First-principles data

r2SCAN gives Ga2AlN3 (Cmc21) a unit cell volume (Z = 4) of 265.1 Å³.
r2SCAN+rVV10 gives Al₂AuPd₆ (Fmmm) a volume of the conventional unit cell (Z = 4) of 529.1 Å³ and a volume per atom of 14.70 Å³.
PBEsol gives AgCo2Sn (Pmm2) a unit cell volume of 114.0 Å³ and a number of atoms in the cell of 8.
r2SCAN predicts that WIn₂SrTe₆ (P1) has a unit-cell volume of 2773 Å³ and a number of atoms in the cell of 80.
PBEsol predicts that Pt2Ni3Pb4 (P3m1) has a cell volume of 168.0 Å³ and a number of atoms in the cell of 9.
r2SCAN+rVV10 gives SrBaGe₄Sb₄ (P2/m) a unit cell volume (10 atoms) of 289.6 Å³.
vdW-DF3-opt2 predicts that Au₅Cu (Cmmm) has a unit cell volume of 198.9 Å³ and a number of atoms in the cell of 12.
AM05 gives GaAgSr₂O₄ (P4/mmm) a unit cell volume (8 atoms) of 122.7 Å³.
r2SCAN gives Hg2SnF8 (C2/m) a unit cell volume of 317.0 Å³ and a number of atoms in the cell of 22.
PBEsol gives vysotskite (palladium monosulfide) a unit cell volume of 271.0 Å³, a number of atoms in the cell of 16 and a volume per atom of 16.93 Å³.
r2SCAN predicts that AuCl3 (P21/c) has a unit cell volume (Z = 4) of 445.6 Å³.
r2SCAN predicts that NiTi₂Ge₂ (P6₃/mmc) has a unit cell volume of 152.3 Å³ and a number of formula units Z of 2.
r2SCAN+rVV10 gives MgSbS2Br (C2/m) a unit-cell volume of 464.4 Å³, a number of atoms in the cell of 20 and a volume per atom of 23.22 Å³.
MACE-MPA-0 (machine-learned potential) predicts that lanthanum monoiodide (P6₃/mmc) has a volume of the conventional unit cell of 133.6 Å³, a number of formula units Z of 2 and a volume per atom of 33.40 Å³.
r2SCAN predicts that Mg₂LaH₇ (P4₁2₁2) has a conventional cell volume of 382.8 Å³ and a number of formula units Z of 4.
r2SCAN+D4 predicts that Ge₂SbTe₂ (R3̄m) has a cell volume (hexagonal axes) of 808.2 Å³ and a number of atoms in the cell of 30.